[r²SCAN+U] CoO4SnZn [Imma]: shear modulus μ = 66.2 GPa, elastic modulus = 175 GPa, Poisson's ratio = 0.32, density = 6.29 g/cc, bulk modulus (K) = 162 GPa, universal elastic anisotropy index = 0.47
[r2SCAN] B6CrMg2 [Pbam]: formation energy from the elements = -0.26 eV/atom
[r2SCAN] Ag2AlBTeSe3 [P1]: formation energy from the elements = -0.35 eV/atom
[r²SCAN+rVV10] CsH [Cmcm]: energy above the convex hull = 16 meV/atom, E_coh = 1.84 eV/atom, density = 3.94 g/cc [experimental value: CsH (Fm-3m): cohesive energy = 82.7 kcal/mol (298 K), density = 3410 kg/m³, or 3.41 g/cm³ (298 K)]